Crystal & Symmetry & System & Functional & Remark & Result \\
\hline
LiLa$_{4}$NiO$_{8}$ & Cmmm & - & r2SCAN+U & - & largest local moment 0.89 Bohr magnetons; magnetisation μ$_{0M}$ 0.00 T; magnetic energy difference ΔE = E$_{other}$ − E$_{FM}$ (lowest-energy other order) -1 meV per magnetic atom \\
Mg$_{2}$Co$_{6}$C & Fm-3m & - & r²SCAN & - & avg. Bader vol. (Mg) 5.0 Å3; avg. Bader vol. (Co) 13.8 Å3; avg. Bader vol. (C) 8.8 Å3 \\
RbAgMnBr$_{6}$ & P312 & - & r2SCAN+U+rVV10 & - & Br NQCC (absolute value) 217 MHz; maximum bromine nuclear quadrupole resonance (NQR) frequency 118 MHz \\
Na3Ce2AgSe6 & C2/m & - & r2SCAN+rVV10 & - & Ag 4d electron count per atom (filled states) 9.9; barycentre of the filled part of the Ag 4d band referenced to the valence band edge E$_{v}$ -2.85 eV; Ce 5d electron count per atom (filled states) 2.1; Ce 4f electron count per atom (filled states) 1.0; barycentre of the filled part of the Ce 4f band referenced to the valence band edge E$_{v}$ -0.86 eV; Se 4p electron count per atom (filled states) 4.7 \\
AgIrCl2F4 & C2/m & - & r²SCAN & - & F 2p electron count per atom (filled states) 5.5; barycentre of the filled part of the F 2p band referenced to the Fermi energy -4.41 eV \\
TiRh5 & Cmmm & Mn substituting for Ti, 1 in 6 & SevenNet-0 (machine-learned potential) & - & ΔE$_{sub}$ 2.28 eV \\
Ca$_{5}$AgIn$_{4}$ & P4/mmm & - & r²SCAN & - & DOS at E$_{F}$ 0.48 per eV per atom \\
ZnSbCl7 & R3m & - & r2SCAN+rVV10 & - & theoretical density 2.82 g/cm3; decomposition energy ΔE$_{d}$ (compound minus competing phases) 86 meV/atom; cohesion energy 2.51 eV/atom \\
ordered GeTe$_{0.5}$Se$_{0.5}$ & Pm & - & r2SCAN+rVV10 & - & theoretical density 5.73 g/cm3; decomposition energy ΔE$_{d}$ (compound minus competing phases) 58 meV/atom; cohesion energy 3.43 eV/atom; DOS at the Fermi level 0.00 per eV per atom \\
Ti$_{3}$MoAl & Cmcm & - & r²SCAN & - & avg. Bader vol. (Ti) 12.9 Å3; avg. Bader vol. (Mo) 23.9 Å3; avg. Bader vol. (Al) 18.1 Å3 \\
SrRuRhSb2 & I-4m2 & - & r²SCAN & - & Sr 4d partial density of states at the Fermi level per eV per Sr atom 0.38; Ru 4d partial density of states at the Fermi level per eV per Ru atom 0.60; Rh 4d partial density of states at the Fermi level per eV per Rh atom 0.35; Sb 5s partial density of states at the Fermi level per eV per Sb atom 0.049; Sb 5p partial density of states at the Fermi level per eV per Sb atom 0.29 \\
trigonal Se(10-10) on a tetragonal GeO$_{2}$(100) substrate, lattice match 2 & - & - & r2SCAN+rVV10 with HSE06 band edges & - & hole barrier from the film into the substrate 3.65 eV; electron barrier from the substrate into the film 1.48 eV \\
CmZr$_{2}$F$_{12}$ & C2/m & - & r²SCAN & - & worst-axis ρ$_{0λ}$ 544 ×10⁻¹⁶ Ω m²; spin polarisation of the current 100 % \\
La$_{2}$Ni & P-62m & - & r²SCAN & - & La–Ni nearest-neighbor distance 2.67 Å \\
Y2ZrCu & P4/mmm & - & r²SCAN & - & modulus of rigidity (G) 33.4 GPa; Young modulus 85.7 GPa; Poisson's coefficient ν 0.28; theoretical density 5.73 g/cm3; bulk modulus (K) 65.1 GPa; universal elastic anisotropy (A$_{U}$) 0.73 \\
(0 1 1) Pb$_{2}$B$_{2}$O$_{5}$ surface & P1 & - & r²SCAN & - & E$_{surf}$ 0.60 J m⁻² \\
cubic BaSnO$_{3}$(100)/tetragonal Ba$_{2}$CaWO$_{6}$(001) interface & - & - & r2SCAN+rVV10 & - & work of separation 3.08 J m⁻²; smallest cross-interface atomic separation 1.96 Å; dipole potential step across the interface 1.77 eV \\
MgRuCuGa & Pmmm & - & r²SCAN & - & imaginary part of the interband dielectric function at 0.5 eV 27; imaginary part of the interband dielectric function at 0.75 eV 31; imaginary part of the interband dielectric function at 1 eV 26; imaginary part of the interband dielectric function at 1.25 eV 22; imaginary part of the interband dielectric function at 1.5 eV 16; imaginary part of the interband dielectric function at 2 eV 8.5 \\
Ti3SiN & Cmcm & (010) surface, ending in half a plane of Si over half a plane of Si and 2 Ti & r²SCAN & - & E$_{surf}$ 2.48 J m⁻² \\
BaTiV$_{2}$O$_{8}$ & C2/m & holes & r2SCAN+SOC & - & Seebeck coefficient (1e+18 cm⁻³ doping, 300 K) 669 uV/K; Seebeck coefficient (1e+19 cm⁻³ doping, 300 K) 471 uV/K; Seebeck coefficient (1e+20 cm⁻³ doping, 300 K) 275 uV/K; Seebeck coefficient (1e+21 cm⁻³ doping, 300 K) 94 uV/K \\
Ti$_{2}$NbB$_{4}$ & Immm & - & r²SCAN & metallic, and in good metals electrons carry most of the heat & ratio of bulk to shear moduli (K/G) 1.11; longitudinal speed of sound 9.96 km s⁻¹; transverse wave speed c$_{T}$ 6.37 km s⁻¹; Debye-averaged speed of sound 7.00 km s⁻¹; Θ$_{D}$ 970 K; minimal lattice thermal conductivity (k$_{min}$) 2.7 W/(m·K) \\
(01-12) Cs$_{2}$NaAl$_{3}$F$_{12}$ surface & R-3m & terminated by a half layer of F over Cs, from the bulk band edges & HSE & - & conduction band minimum below the vacuum level 0.40 eV \\
Ba$_{8}$In$_{8}$O$_{19}$ & Cm & C dopant on an O site, site 4b at 0.28 0.39 0.22, in the growth that favours it most & r2SCAN with HSE06 band edges & - & defect formation energy at the valence band maximum (q = +1) 2.90 eV; defect formation energy at the valence band maximum (q = 0) 4.86 eV; defect formation energy at the valence band maximum (q = -1) 7.12 eV \\
ordered Sr$_{0.25}$Ca$_{0.75}$S & Cmmm & at 300 K & r²SCAN & - & lattice thermal conductivity 10 W/(m·K); monoisotopic lattice thermal conductivity 11 W/(m·K); κ$_{L}$ at 100 nm grain size 6.0 W/(m·K); lattice thermal diffusivity 6.6 mm²/s; constant-volume heat capacity 1.59 MJ/(m³ K); anharmonic linewidth/frequency (heat-capacity-weighted, %) 0.85 \\